{"compound": "PdK2F3Cl", "space_group": "Amm2", "method": "LDA", "cell volume [Å³]": 248.0, "number of formula units Z": 2, "volume per atom [Å³]": 17.71}
{"compound": "SnPbSe2", "space_group": "P4/mmm", "method": "sX-LDA", "cell volume (Z = 1) [Å³]": 109.1}
{"compound": "NbP (niobium phosphide)", "space_group": "I41md", "method": "PBE", "cell volume (Z = 4) [Å³]": 127.9, "volume per atom [Å³]": 15.98}
{"compound": "Zn9Cu7", "space_group": "Pm-3m", "method": "LDA", "cell volume [Å³]": 191.5, "number of atoms in the cell": 16, "volume per atom [Å³]": 11.97}
{"compound": "RhV7", "space_group": "Im-3m", "method": "HSE06", "cell volume [Å³]": 207.2, "number of atoms in the cell": 16}
{"compound": "Co4P4SeS3", "space_group": "R3", "method": "r2SCAN+rVV10", "cell volume (hexagonal axes) [Å³]": 482.1, "number of formula units Z": 3, "volume per atom [Å³]": 13.39}
{"compound": "Au5LuY2", "space_group": "Amm2", "method": "r²SCAN", "cell volume [Å³]": 348.3, "number of atoms in the cell": 16}
{"compound": "AuAg4Br5", "space_group": "R3m", "method": "r2SCAN+rVV10", "cell volume (hexagonal axes, Z = 3) [Å³]": 868.8}
{"compound": "Zn2As2O7 (zinc pyroarsenate)", "space_group": "C2/m", "method": "r²SCAN", "cell volume (22 atoms) [Å³]": 261.8}
{"compound": "Zn2NO3Cl3", "space_group": "C2", "method": "r2SCAN+rVV10", "cell volume (18 atoms) [Å³]": 343.4, "volume per atom [Å³]": 19.08}
{"compound": "MgCaLi2P2", "space_group": "P3m1", "method": "SCAN", "cell volume (Z = 1) [Å³]": 107.3}
{"compound": "Cd2MgCl6", "space_group": "P-31m", "method": "PET-OMAD-S+D3(BJ) (machine-learned potential)", "cell volume [Å³]": 202.8, "number of atoms in the cell": 9, "volume per atom [Å³]": 22.54}
{"compound": "LaCd5Sr4", "space_group": "P4/mmm", "method": "r²SCAN", "cell volume (10 atoms) [Å³]": 323.8, "volume per atom [Å³]": 32.38}
{"compound": "olivine-type lithium nickel phosphate", "method": "PBE0", "cell volume [Å³]": 275.2, "number of atoms in the cell": 28}
{"compound": "Bi4TeSe", "space_group": "P-3m1", "method": "r2SCAN+D3(BJ)", "cell volume [Å³]": 389.7, "number of formula units Z": 2, "volume per atom [Å³]": 32.47}
{"compound": "AgFe3Ti8", "space_group": "P4/mmm", "method": "LDA", "cell volume (Z = 1) [Å³]": 166.9}
{"compound": "Cr3N", "space_group": "P6322", "method": "HSEsol", "cell volume [Å³]": 76.01, "number of formula units Z": 2}
{"compound": "AlPdCaSi2", "space_group": "I-4m2", "method": "MACE-MPA-0 (machine-learned potential)", "cell volume [Å³]": 176.0, "number of atoms in the cell": 10}
{"compound": "Li4NBr", "space_group": "P4/mmm", "method": "r²SCAN", "cell volume [Å³]": 78.06, "number of formula units Z": 1, "volume per atom [Å³]": 13.01}
{"compound": "NbSe2Br2", "space_group": "C2/m", "method": "PBE+D3(BJ)", "cell volume [Å³]": 502.6, "number of formula units Z": 4}
{"compound": "ordered Ca0.5Sr0.5Hf0.5Ti0.5O3", "space_group": "Pmm2", "method": "PW91", "cell volume [Å³]": 133.1, "number of atoms in the cell": 10}
{"compound": "NiFe2Mn", "space_group": "P3m1", "method": "MACE-MPA-0 (machine-learned potential)", "cell volume (4 atoms) [Å³]": 44.24}
{"compound": "VW3Si4", "space_group": "Pmmm", "method": "r2SCAN+D3(BJ)", "cell volume [Å³]": 109.6, "number of atoms in the cell": 8}
{"compound": "InCuNi2", "space_group": "I4/mmm", "method": "SevenNet-0 (machine-learned potential)", "cell volume (8 atoms) [Å³]": 106.0}